First-principles data

According to r2SCAN meta-GGA, LaCoC$_2$ (Cc, No. 9) has a nearest neighbours (C–C) of 1.36 Å, a nearest neighbours (Co–C) of 1.95 Å and a nearest neighbours (La–C) of 2.74 Å.